Computed values

With r²SCAN, we obtain for Sc3Ni2CuZn3 (P-62m) a plasma frequency ω_p of 4.57 eV, a Fermi-surface rms average of v_F of 4.22 ×10⁵ m/s, a λ × ρ_0 of 10.8 ×10⁻¹⁶ Ω m², a lowest plasma frequency ω_p of 4.00 eV, a highest plasma frequency ω_p in any direction of 5.55 eV and a ρ × λ (best axis) of 7.40 ×10⁻¹⁶ Ω m². Calculations on MgHf2Ir3 (P4/mmm) with r²SCAN yield a plasma frequency ω_p of 4.96 eV, a Fermi-surface rms average of v_F of 6.52 ×10⁵ m/s, a λ × ρ_0 of 14.0 ×10⁻¹⁶ Ω m², a lowest plasma frequency ω_p of 3.38 eV, a highest plasma frequency ω_p in any direction of 7.13 eV and a ρ × λ (best axis) of 6.74 ×10⁻¹⁶ Ω m². With r²SCAN, we obtain for Ti3Bi2 (R-3m) a plasma frequency ω_p of 1.91 eV, a Fermi-surface rms average of v_F of 2.46 ×10⁵ m/s, a λ × ρ_0 of 35.1 ×10⁻¹⁶ Ω m², a lowest plasma frequency ω_p of 1.35 eV, a highest plasma frequency ω_p in any direction of 2.14 eV and a ρ × λ (best axis) of 28.8 ×10⁻¹⁶ Ω m². With r²SCAN, we obtain for MnRh6Pd (P4/mmm) a plasma frequency ω_p of 5.07 eV, a Fermi-surface rms average of v_F of 3.02 ×10⁵ m/s, a λ × ρ_0 of 6.60 ×10⁻¹⁶ Ω m², a lowest plasma frequency ω_p of 4.67 eV, a highest plasma frequency ω_p in any direction of 5.26 eV and a ρ × λ (best axis) of 6.37 ×10⁻¹⁶ Ω m².